Calculated properties

Q: What does HSE06 give for Cs3Au2I (Immm)?
A: The volume per atom is 54.8 Å3/atom.